First-principles data

Compound	Symmetry	Functional	Result
LuNi4Sn	Cmmm	PET-OMat-S (machine-learned potential)	unit-cell volume (Z = 2) 179.0 Å³
Zn2CdO3	Cmc21	HSE06	unit cell volume (Z = 4) 317.1 Å³; volume per atom 13.21 Å³
CoNiCu	P3m1	SevenNet-0 (machine-learned potential)	cell volume 33.84 Å³; number of atoms in the cell 3
Ca2GaSn	Amm2	PET-OMat-S (machine-learned potential)	unit cell volume 230.1 Å³; number of atoms in the cell 8; volume per atom 28.76 Å³
Ca3Ag3As2P	P-62m	revTPSS	conventional cell volume (9 atoms) 185.4 Å³
ZnIn2GeN4	I-4	r2SCAN+rVV10	unit cell volume (Z = 2) 211.4 Å³
ilmenite CoTiO3	-	PET-OMat-S (machine-learned potential)	conventional cell volume (hexagonal axes, Z = 6) 316.4 Å³
tetragonal perovskite SrHfO3	-	PBE	volume of the conventional unit cell 279.7 Å³; number of formula units Z 4; volume per atom 13.99 Å³
layered perovskite Sr2MoO4	-	PBE	volume of the conventional unit cell (14 atoms) 203.2 Å³; volume per atom 14.52 Å³
HfSeTe	P3m1	PBE+D3(BJ)	cell volume V 79.41 Å³; number of atoms in the cell 3
Cu2MoTe5	P-1	r2SCAN+rVV10	unit cell volume 1717 Å³; number of atoms in the cell 64; volume per atom 26.83 Å³
CdF2	P-3m1	LDA	volume of the unit cell 108.3 Å³; number of formula units Z 3
GdPd3P	P4/nmm	r2SCAN	conventional cell volume 175.3 Å³; number of formula units Z 2
HfZr5N4	C2/m	r2SCAN	unit cell volume 289.4 Å³; number of formula units Z 2
Rb2KAu3Bi2	R-3m	r2SCAN+rVV10	unit cell volume (hexagonal axes) 778.3 Å³; number of formula units Z 3; volume per atom 32.43 Å³
Li2Zn3Mo4N8	R-3m	PBEsol	volume of the unit cell (hexagonal axes, Z = 3) 478.4 Å³; volume per atom 9.380 Å³
zircon-type ScAsO4	I41/amd	HSE06	unit-cell volume (Z = 4) 278.7 Å³
Ta2AgAl5	P4/mmm	EAM (force field)	cell volume V 134.9 Å³; number of formula units Z 1
NiGe	P213	MS-PBEl	conventional cell volume (8 atoms) 101.3 Å³
Ba2Ag3In	Cm	PBEsol	cell volume 331.3 Å³; number of formula units Z 2; volume per atom 27.61 Å³
BaZn2Sn2	P4/nmm	r2SCAN	conventional cell volume (10 atoms) 256.5 Å³; volume per atom 25.65 Å³
Mg7Sn2Bi2	Cmmm	r2SCAN	unit cell volume 626.1 Å³; number of formula units Z 2
(P3N3Br2Cl4)(Br2)	P1	r2SCAN+D4	unit-cell volume (Z = 1) 381.8 Å³; volume per atom 27.27 Å³
Hf2VNiSi4	Pm	PBEsol	unit-cell volume (Z = 1) 120.7 Å³
B2 HfCo	Pm-3m	rev-vdW-DF2	unit-cell volume (2 atoms) 30.50 Å³; volume per atom 15.25 Å³
Sr3In2O6	I4/mmm	HSE06	volume of the unit cell (22 atoms) 346.8 Å³
MnInF5	C2/c	r2SCAN+U	cell volume 414.1 Å³; number of formula units Z 4
ZrGeSi2O8	Imm2	SevenNet-l3i5+D3(BJ) (machine-learned potential)	unit cell volume (Z = 2) 231.3 Å³
CuGaSnSe4	I-4	HSE06	unit cell volume (14 atoms) 355.8 Å³; volume per atom 25.41 Å³
WRe3Te8	Imm2	LDA	conventional cell volume 586.1 Å³; number of atoms in the cell 24
HfMoIr6	P4/mmm	r2SCAN	conventional cell volume (Z = 1) 119.0 Å³
LaGdH6	R-3m	PET-OMat-S (machine-learned potential)	volume of the unit cell (hexagonal axes) 239.0 Å³; number of formula units Z 3; volume per atom 9.957 Å³